CdI2-type GeI2 [P-3m1] by AMSET without the carriers' screening of phonons (r2SCAN's bands fitted to HSE06's, with spin-orbit coupling) => POP share of the total electron scattering rate at 900 K (pure crystal) 92 %, thermoelectric power factor (PF) anisotropy ratio, best/worst axis, with electron doping optimised for the best axis (AMSET, T = 900 K) 1.6, n-type PF_max at 900 K (AMSET, best axis) 5.8 μW/(cm K²), electrical conductivity at an electron concentration of 10¹⁹ cm⁻³ and 900 K (AMSET) 11 S/cm
monoclinic Na3SbO4 [P2/c] by AMSET without the carriers' screening of phonons (r2SCAN's bands fitted to HSE06's, with spin-orbit coupling) => POP share of the total electron scattering rate at 900 K (pure crystal) 99 %, thermoelectric power factor (PF) anisotropy ratio, best/worst axis, with electron doping optimised for the best axis (AMSET, T = 900 K) 1.3, n-type PF_max at 900 K (AMSET, best axis) 1.9 μW/(cm K²), electrical conductivity at an electron concentration of 10¹⁹ cm⁻³ and 900 K (AMSET) 8 S/cm, μn from AMSET at 900 K and 10¹⁹ electrons/cm³ 5 cm²/Vs